Calculated properties

Calculations on tetragonal VMo3Cu4Al4 (space group I4mm, No. 107) with r2SCAN yield a lowest optical phonon at the zone centre (negative if imaginary) of 18.33 cm⁻¹.
Calculations on tetragonal PdAg3 (space group I4/mmm, No. 139) with r2SCAN yield a mean interband ε2 from 800 to 2500 nm of 7.5.
Calculations on Sr(VO)2(PO4)2 (space group Fdd2) with r2SCAN+U yield a spontaneous polarisation of 20.0 μC/cm² and a switching barrier upper bound of 18.5 meV/atom.
With r2SCAN+rVV10, we obtain for hexagonal FrCmTe2 (space group P63/mmc, No. 194) a sizes of spin moments (with spin-orbit coupling, Cm) of 6.69 μB.
When Fe3O4 (Fd-3m) at ambient pressure is measured, the saturation moment per atom is 0.6 μB (0 K). With r2SCAN+rVV10, we obtain for inverse spinel iron(II,III) oxide (P = 5 GPa) (remark: doubtful: the run may have ended in a false, metastable or unconverged electronic or spin state) a net magnetic moment of 2.00 μB per atom.
With r2SCAN+rVV10, we obtain for cubic Fr2RbAlCl6 (space group Fm-3m, No. 225) a mean Bader charge (Fr) of 0.89 e, a mean Bader charge (Rb) of 0.85 e, a mean Bader charge (Al) of 2.48 e and a mean Bader charge (Cl) of -0.85 e.
With r2SCAN+rVV10, we obtain for tetragonal Tl5Se2Cl (space group P4/ncc, No. 130) a hole mass (in the ab plane) of 0.37 m_e and a hole mass (along c) of 0.16 m_e.
With PBEsol, we obtain for CsCl-type PdCu a density of states within about 0.4 eV of the Fermi level of 1.135 states/eV per atom, a shear modulus (Hill average) of 52.62 GPa, a Young's modulus (Hill average) of 144.2 GPa, an elastic constant C11 of 208.1 GPa, an elastic constant C12 of 173.3 GPa and an elastic constant C44 of 105.8 GPa.
Calculations on monoclinic Sc6Pt5Sn (space group P2/m, No. 10) with r2SCAN yield a density of 10.2 g/cm³.
With r2SCAN, we obtain for rhombohedral Rb2LiAg3F12 (space group R-3, No. 148) a mean Bader charge (Rb) of 0.93 e, a mean Bader charge (Li) of 0.92 e, a mean Bader charge (Ag) of 1.53 e and a mean Bader charge (F) of -0.61 e.
With r2SCAN, we obtain for rhombohedral Ag5PdAl9 (space group R3, No. 146) (ε_biax = +3.6% in the (10-10) plane, all other strains zero) a density of states within about 0.4 eV of the Fermi level of 0.293 states/eV per atom, an energy relative to the unstrained cell of 30.01 meV/atom and a mean in-plane stress, positive in tension of 6.890 GPa.
Calculations on tetragonal Ag2BeSnS4 (space group I-42m, No. 121) with r2SCAN yield a mean electron effective mass of 0.22 electron masses.
Calculations on a F substitutional on O in ε-molybdenum trioxide (crystallographic site 2e, x/a = 0.6, y/b = 0.25, z/c = 0.18) with DD-RSH-CAM yield an emission width at 300 K (hole capture at charge 0) of 0.64 eV.
With HSE06, we obtain for triclinic NaAg2SbCl8 (space group P-1, No. 2) a theoretical least direct gap of 1.53 eV, a theoretical band gap with spin-orbit coupling of 1.49 eV and a theoretical least direct gap with spin-orbit coupling of 1.53 eV.
Calculations on rhombohedral Y3SbO6 (space group R-3, No. 148) with r2SCAN yield a density of 5.300 g/cm³, a mean distance to the nearest neighbour of 2.247 Å, a lattice constant a of 9.630 Å, a lattice constant c of 11.34 Å and a mean distance from the Sb site to its 6 nearest neighbours of 2.289 Å.
Calculations on VCr2Mn (space group F-43m) with r2SCAN yield a log moment slope with log volume of 1.66 and a hydrostatic bulk modulus of 101 GPa.